| formula | symmetry | theory | result |
|---|---|---|---|
| MgZn3C4N8 | R-3m | LDA | cell volume V (hexagonal axes) 494.5 Å³; number of formula units Z 3 |
| Mg2Al2Se3Te2 | P-3m1 | rev-vdW-DF2 | cell volume V (9 atoms) 235.9 Å³; volume per atom 26.21 Å³ |
| 3C-SiC | F-43m | GFN1-xTB (tight binding) | cell volume V 90.16 Å³; number of formula units Z 4 |
| Tb3Mg2B4 | P-3m1 | r2SCAN+rVV10 | cell volume V (9 atoms) 151.0 Å³ |